First-principles data

CaPaPt2P2 (P-3m1, trigonal)
functional: DFT-PBEsol
magnetic moment per formula unit: 0.00 μB

Rh2ZnAl (Fm-3m, cubic)
functional: DFT-r2SCAN
magnetic moment per formula unit: 0.00 μB